Computed values

Cd₄AsSe₂I (C2) | r2SCAN | energy relative to the ordered I4̄2m structure -4.102 meV per atom